formula; space group; method; γ [mJ/(mol K²)]
rhombohedral MoPt4; R-3m; PBEsol+DMFT; 12.110